Simulation summary

Compound & Space group & Method & Result \\
\hline
KAgH$_{2}$ & I$\bar{4}$2d, #122 & DFT-r2SCAN & electric field gradient V$_{zz}$ at K 0.59 ×10²¹ V/m²; EFG asymmetry parameter η at the K site 0.00; unsigned quadrupole coupling constant (QCC) of K 0.855 MHz; highest K NQR frequency 0.427 MHz; electric field gradient V$_{zz}$ at Ag 2.09 ×10²¹ V/m²; EFG asymmetry parameter η at the Ag site 0.00 \\
FrMnBr3 & P63/mmc & r2SCAN+U+rVV10 & calculated electronic band gap 4.1 eV \\